## Ni5Rh6Ir in Cmmm
DFT-r2SCAN results
volume: 12.7 Å³ per atom